According to r²SCAN, the calcium palladium tin silicide Ca₂Pd₄SnSi₃ [P4̄m2] has a density of states at the Fermi level of 0.42 per eV per atom.